Simulation summary

Ba₃InO₃N [Pmn2₁] | r2SCAN+rVV10 | formation energy -2.01 eV/atom
Li4PdBr2 [R-3m] | optB86b-vdW | volume 21.8 Å³ per atom
Li₂Ga₃ [P4/mbm] | GGA-PBEsol | formation energy -0.19 eV/atom
NbW₃Se₈ [Pmm2], -2% isotropic strain within the (010) plane | r²SCAN | theoretical E_gap 0.00 eV